First-principles data

With a learned potential, we obtain for amorphous Si51Ta28Sc21 oxide a density of 4.006 g/cm³, a number density of 68.447 atoms/nm³ and a mean coordination of the cations of 4.722.

Calculations on TeCl3 (Cm) with HSE06+D3 yield a density of 2.997 g/cm³, a mean distance to the nearest neighbour of 2.449 Å, a lattice constant a of 6.628 Å, a lattice constant b of 11.81 Å, a lattice constant c of 7.013 Å and a β of the conventional cell of 109.2 °.

Calculations on Na2TcPb (P3m1) with r2SCAN meta-GGA yield a density of 5.73 g/cm³, an energy above competing phases of 46 meV/atom, a cohesive energy of 2.95 eV/atom and a states at Fermi level of 0.49 per eV per atom.

Calculations on Be3Bi2P4 (P2_12_12) with r2SCAN+rVV10 yield a density of 5.23 g/cm³, an energy above competing phases of 97 meV/atom, a cohesive energy of 3.63 eV/atom and a states at Fermi level of 0.07 per eV per atom.